First-principles data

ErPtZn (space group Pnma), (100) surface, ending in Er over Zn; r2SCAN meta-GGA; surface energy: 1.44 J/m²
YAlO3 (space group Pnma); r2SCAN meta-GGA (remark: without LO-TO splitting); top zone-centre optical mode: 737 1/cm
orthorhombic MoTi<sub>2</sub> (space group Pnma); r2SCAN meta-GGA; average Bader charge of Ti: 0.94 e; average Bader charge of Mo: -1.89 e
tetragonal CuGa<sub>8</sub>Zn<sub>2</sub> (space group P4/mmm); r2SCAN meta-GGA; magnitude of e²qQ/h at the Zn site: 3.05 MHz; frequency of the uppermost Zn NQR line: 0.915 MHz
monoclinic FeGa<sub>2</sub>GeO<sub>6</sub> (space group C2/c); r2SCAN+U; E(VB) − E(VB−1) in the spin channel of the valence-band maximum: 0.18 eV
monoclinic C<sub>12</sub>H<sub>16</sub>N<sub>2</sub>O<sub>4</sub>S (space group C2); r2SCAN+SOC; valence-band spin splitting Δ<sub>v</sub>: 2 meV; conduction band spin-splitting energy: 0.00 meV
orthorhombic Ca<sub>3</sub>O<sub>6</sub>Si (space group Pnma), spin-paired calculation; r2SCAN+rVV10; average volume per atom: 12.8 Å^3/atom
orthorhombic CCoFe<sub>2</sub>Sn (space group Cmmm); r2SCAN meta-GGA; average volume per atom: 11.8 Å^3/atom
orthorhombic NO<sub>2</sub>Sc<sub>3</sub> (space group Immm); r2SCAN meta-GGA; Sc-3d N(E<sub>F</sub>) per eV per Sc atom: 0.53; O-2p N(E<sub>F</sub>) per eV per O atom: 0.052; N-2p N(E<sub>F</sub>) per eV per N atom: 0.050
2H-Te<sub>2</sub>W, P = 1 GPa; r2SCAN+rVV10; photon energy at which the absorption coefficient reaches 10 μm⁻¹: 1.491 eV; R(589 nm): 42.71 %; refractive index at 589 nm: 4.475; extinction coefficient at 589 nm: 1.125; refractive index at 193 nm: 1.383; extinction coefficient at 193 nm: 2.199
hexagonal AuInO<sub>2</sub> (space group P6<sub>3</sub>/mmc); r2SCAN meta-GGA; elastic constant C<sub>11</sub>: 185 GPa; elastic constant C<sub>12</sub>: 82.2 GPa; elastic constant C<sub>13</sub>: 113 GPa; elastic constant C<sub>33</sub>: 352 GPa; elastic constant C<sub>44</sub>: 15.6 GPa
monoclinic CaMg<sub>5</sub>S<sub>6</sub> (space group C2/m), T/K = 300; r2SCAN meta-GGA; a-axis κ<sub>ph</sub> within one 100 nm crystallite: 4.8 W m⁻¹ K⁻¹; lattice thermal conductivity κ<sub>L</sub> of an individual 100 nm crystallite along the b axis: 4.3 W m⁻¹ K⁻¹; lattice thermal conductivity along the c axis within a single 100 nm grain: 4.8 W m⁻¹ K⁻¹